Calculations on nitratine (NaNO3) in R-3c with mBJ yield a calculated band gap of 5.39 eV.
With DFT-r2SCAN, we obtain for Zr15N16 in P-1 a mean Zr Bader volume of 11.4 Å3 and a mean N Bader volume of 13.2 Å3.
Calculations on F6 K2 Rb1 Tl1 in P2_1/c with DFT-r2SCAN yield a NN Tl–F separation of 2.16 Å, a NN K–F separation of 2.63 Å and a NN Rb–F separation of 2.66 Å.
Calculations on the (010) surface of Cs2LiCuTe2 in Ibam with HSE06, as a correction to r2SCAN+rVV10 yield a surface IP_HSE06 of 2.09 eV and a surface hybrid-functional (HSE06) electron affinity at the most stable facet of -0.03 eV.